Computed values

Ba₃PbW₂O₆F₈ [P1, triclinic] was studied in DFT-HSE06, where its theoretical bandgap energy equals 4.87 eV. Within DFT-r2SCAN, a dilute Al solute in CrNiP [Pnma] (remark: it replaces P; with a chemical potential of -1.84 eV for the replaced atom) is found to have a heat of solution with respect to the pure elemental solute of -0.16 eV. KLiBeTe2 [P3m1] was studied in vdW-DF3-opt2, where its lowest zone-centre optic mode frequency (negative when imaginary) equals 57.57 cm-1. Within r²SCAN+rVV10, LaZnSb [P3m1] is found to have an enthalpy of formation of -0.91 eV/atom.